[r²SCAN] Y3Mg3PdCuZn in P-6: partial DOS of Y 4d states at E_F per eV and Y atom = 1.33, partial DOS of Pd 4d states at E_F per eV and Pd atom = 0.12, partial DOS of Cu 3d states at E_F per eV and Cu atom = 0.076, partial DOS of Zn 3d states at E_F per eV and Zn atom = 0.014
[r2SCAN+rVV10] Mn1 Pt1 Te4 in C2/m: partial DOS of Mn 3d states at E_F per eV and Mn atom = 0.27, partial DOS of Pt 5d states at E_F per eV and Pt atom = 0.15, partial DOS of Te 5s states at E_F per eV and Te atom = 0.014, partial DOS of Te 5p states at E_F per eV and Te atom = 0.33
[r2SCAN+rVV10] La6BiSb2Se3 in C2/m: partial DOS of La 5d states at E_F per eV and La atom = 0.64, partial DOS of La 4f states at E_F per eV and La atom = 0.13, partial DOS of Bi 6s states at E_F per eV and Bi atom = 0.002, partial DOS of Bi 6p states at E_F per eV and Bi atom = 0.12, partial DOS of Sb 5s states at E_F per eV and Sb atom = 0.002, partial DOS of Sb 5p states at E_F per eV and Sb atom = 0.096
[r²SCAN] Ga1 Ir1 V1 in Cmcm: partial DOS of V 3d states at E_F per eV and V atom = 0.92, partial DOS of Ir 5d states at E_F per eV and Ir atom = 0.33, partial DOS of Ga 4s states at E_F per eV and Ga atom = 0.020, partial DOS of Ga 4p states at E_F per eV and Ga atom = 0.12
[r²SCAN] Ba2 In3 Mg1 in Fmmm: partial DOS of Ba 5d states at E_F per eV and Ba atom = 0.45, partial DOS of In 5s states at E_F per eV and In atom = 0.008, partial DOS of In 5p states at E_F per eV and In atom = 0.39
[r²SCAN] BaAgIn5 in P4/mmm: partial DOS of Ba 5d states at E_F per eV and Ba atom = 0.49, partial DOS of Ag 4d states at E_F per eV and Ag atom = 0.085, partial DOS of In 5s states at E_F per eV and In atom = 0.092, partial DOS of In 5p states at E_F per eV and In atom = 0.45
[r²SCAN] Ca1 Co2 Ga9 in P6/mmm: partial DOS of Ca 3d states at E_F per eV and Ca atom = 0.14, partial DOS of Co 3d states at E_F per eV and Co atom = 0.24, partial DOS of Ga 4s states at E_F per eV and Ga atom = 0.018, partial DOS of Ga 4p states at E_F per eV and Ga atom = 0.11
[r²SCAN] LaFe4Zn8 in I4/mmm: partial DOS of La 5d states at E_F per eV and La atom = 0.96, partial DOS of La 4f states at E_F per eV and La atom = 0.090, partial DOS of Fe 3d states at E_F per eV and Fe atom = 0.81, partial DOS of Zn 3d states at E_F per eV and Zn atom = 0.012
[r²SCAN] BaPd3In2 in P6/mmm: partial DOS of Ba 5d states at E_F per eV and Ba atom = 0.20, partial DOS of Pd 4d states at E_F per eV and Pd atom = 0.15, partial DOS of In 5s states at E_F per eV and In atom = 0.052, partial DOS of In 5p states at E_F per eV and In atom = 0.31
[r²SCAN] Cu2 Ni1 Pd1 in P4/mmm: partial DOS of Ni 3d states at E_F per eV and Ni atom = 1.13, partial DOS of Pd 4d states at E_F per eV and Pd atom = 0.27, partial DOS of Cu 3d states at E_F per eV and Cu atom = 0.23
[r²SCAN] Mg5 Pd2 Sc4 in P2/m: partial DOS of Sc 3d states at E_F per eV and Sc atom = 1.15, partial DOS of Pd 4d states at E_F per eV and Pd atom = 0.094
[r²SCAN] Au4 Cu3 V1 in Pmma: partial DOS of V 3d states at E_F per eV and V atom = 1.17, partial DOS of Cu 3d states at E_F per eV and Cu atom = 0.075, partial DOS of Au 5d states at E_F per eV and Au atom = 0.069
[r²SCAN] Ba3ScZr2O9 in P-3m1: partial DOS of Ba 5d states at E_F per eV and Ba atom = 0.034, partial DOS of Sc 3d states at E_F per eV and Sc atom = 0.007, partial DOS of Zr 4d states at E_F per eV and Zr atom = 0.007, partial DOS of O 2p states at E_F per eV and O atom = 0.57
[r²SCAN] Tm2 Zn17 in R-3m: partial DOS of Tm 5d states at E_F per eV and Tm atom = 0.65, partial DOS of Zn 3d states at E_F per eV and Zn atom = 0.006
[r²SCAN] Co2Zn3Si in Fd-3m: partial DOS of Co 3d states at E_F per eV and Co atom = 0.45, partial DOS of Zn 3d states at E_F per eV and Zn atom = 0.007, partial DOS of Si 3p states at E_F per eV and Si atom = 0.17
[r²SCAN] NbMnFeGa in F-43m: partial DOS of Nb 4d states at E_F per eV and Nb atom = 0.33, partial DOS of Mn 3d states at E_F per eV and Mn atom = 0.18, partial DOS of Fe 3d states at E_F per eV and Fe atom = 0.51, partial DOS of Ga 4s states at E_F per eV and Ga atom = 0.009, partial DOS of Ga 4p states at E_F per eV and Ga atom = 0.11